DFT results

crystal & symmetry & method & result \\
\hline
NbPt$_3$ & P4/mmm, #123 & DFT (LDA) & volume of the unit cell 60.55 Å³; number of formula units Z 1 \\
Al$_2$Ga$_2$SnO$_8$ & C2/m, #12 & DFT-r2SCAN & cell volume (Z = 2) 290.7 Å³ \\
MoZn2Al & P4/mmm & PET-OMAD-S (machine-learned potential) & unit cell volume 56.18 Å³; number of formula units Z 1 \\
RhPt$_3$ & R$\bar{3}$m, #166 & MACE-MPA-0 (machine-learned potential) & cell volume V (hexagonal axes, Z = 3) 183.7 Å³ \\